1. Cu2 I4 Se1 Zr1 in I4, No. 79: r²SCAN+rVV10 volume of the unit cell 476.5 Å³, number of atoms in the cell 16, volume per atom 29.78 Å³
2. HgSb2 in I4122: r²SCAN+rVV10 cell volume (Z = 4) 378.6 Å³
3. K3 Np1 Sb2 Se6 in C2/m, No. 12: r²SCAN+rVV10 cell volume (24 atoms) 704.6 Å³
4. Fe1 Ni2 Ta1 in P4/mmm, No. 123: GGA-PBEsol conventional cell volume 47.37 Å³, number of formula units Z 1
5. Ca1 O12 W2 Y4 in C2/m, No. 12: r²SCAN volume of the conventional unit cell 510.3 Å³, number of atoms in the cell 38, volume per atom 13.43 Å³
6. Hg1 Mg1 Pb1 in I4mm, No. 107: r²SCAN conventional cell volume (18 atoms) 438.1 Å³, volume per atom 24.34 Å³
7. Bi1 Na1 Se3 Sr1 in P2_1/m, No. 11: r²SCAN+rVV10 unit-cell volume (Z = 2) 335.6 Å³, volume per atom 27.97 Å³
8. As3 Ga1 Na6 in P-1, No. 2: r²SCAN+rVV10 unit-cell volume (Z = 4) 960.8 Å³
9. F6 Fe1 K1 Pt1 in F-43m, No. 216: r²SCAN+U unit cell volume (36 atoms) 559.8 Å³, volume per atom 15.55 Å³
10. rock-salt SnS in Fm-3m: PET-MAD-S 1.6 (machine-learned potential) cell volume 197.9 Å³, number of atoms in the cell 8, volume per atom 24.74 Å³
11. Hf1 Pd2 Pt1 in I4/mmm, No. 139: MACE-MPA-0 (machine-learned potential) volume of the unit cell 132.1 Å³, number of atoms in the cell 8, volume per atom 16.51 Å³
12. Ge1 Mo1 Si1 in F222, No. 22: LAK unit cell volume 348.8 Å³, number of formula units Z 8
13. Ag1 Li1 P2 Y1 in Pmmm, No. 47: GGA-PBEsol conventional cell volume (Z = 1) 83.68 Å³, volume per atom 16.74 Å³
14. As1 Ta1 in P6_3/mmc, No. 194: r²SCAN unit-cell volume (4 atoms) 70.20 Å³
15. Y4 Zr1 in I4/m, No. 87: r²SCAN cell volume V 307.4 Å³, number of formula units Z 2, volume per atom 30.74 Å³
16. N5 Y4 Zr1 in I4/m, No. 87: PET-OMAD-S (machine-learned potential) cell volume 272.5 Å³, number of atoms in the cell 20
17. Cl1 I5 Rb2 Zr1 in I4mm, No. 107: B3PW91 cell volume V 814.7 Å³, number of formula units Z 2, volume per atom 45.26 Å³
18. cubic Tl2SiF6: HSE unit cell volume 646.2 Å³, number of formula units Z 4
19. Ca6YIr2 in C2/c: r²SCAN volume of the unit cell (36 atoms) 1113 Å³
20. Ge1 O4 Sn1 in Cmmm, No. 65: MACE-MPA-0 (machine-learned potential) conventional cell volume 133.5 Å³, number of atoms in the cell 12
21. ZrW3TiC5 in R3m: SevenNet-l3i5 (machine-learned potential) unit cell volume (hexagonal axes) 329.3 Å³, number of formula units Z 3
22. Ge1 Si1 in P-3m1, No. 164: GFN1-xTB (tight binding) cell volume 92.21 Å³, number of atoms in the cell 4
23. Y2MnFeO6 in P4/mmm: CHGNet 0.3.0 (machine-learned potential) cell volume V 116.1 Å³, number of formula units Z 1
24. Pd: r²SCAN unit cell volume (4 atoms) 59.88 Å³, volume per atom 14.97 Å³
25. Cl2 Cr1 in Pnnm, No. 58: BLYP (remark: it relaxed far from the starting structure) volume of the unit cell (Z = 2) 450.3 Å³
26. PbO in P63/mmc: MACE-MPA-0 (machine-learned potential) unit cell volume (Z = 2) 72.54 Å³
27. Al1 In3 Y6 Zn2 in I4mm, No. 107: r²SCAN unit cell volume (24 atoms) 592.5 Å³
28. Co3 Ni1 Ru3 in I4mm, No. 107: r²SCAN (remark: doubtful) unit cell volume (14 atoms) 171.6 Å³
29. TaNbN in P-3m1: OFR2 volume of the unit cell (6 atoms) 80.37 Å³, volume per atom 13.39 Å³
30. C1 Fe2 Sc1 V1 in P4/mmm, No. 123: GGA-PBEsol (remark: doubtful) volume of the conventional unit cell 57.63 Å³, number of formula units Z 1
31. corundum-type Ga2O3: r²SCAN volume of the unit cell (hexagonal axes) 291.5 Å³, number of atoms in the cell 30, volume per atom 9.716 Å³
32. Zr8AgAuIn2 in C2/m: r²SCAN cell volume V 520.2 Å³, number of atoms in the cell 24